* tetragonal RhGa4Al (space group I4/mcm, No. 140): PBEsol unit cell volume (24 atoms) 389.6 Å³
* rhombohedral K2RbYI6 (space group R3, No. 146): SevenNet-l3i5 (machine-learned potential) unit cell volume (hexagonal axes) 1561 Å³, number of atoms in the cell 30